First-principles data

BaNH (Cmcm)
functional: r2SCAN+rVV10
volume of the unit cell: 213.8 Å³
number of formula units Z: 4

monoclinic Ba2GeSiP4 (P2_1/m)
functional: DFT (r2SCAN)
unit cell volume: 403.7 Å³
number of formula units Z: 2

B2 ScIr (Pm-3m)
functional: DFT-PBEsol
volume of the conventional unit cell (2 atoms): 32.44 Å³

tetragonal FePd4Ni4 (I4/mmm)
functional: PET-OMat-S (machine-learned potential)
conventional cell volume: 235.2 Å³
number of atoms in the cell: 18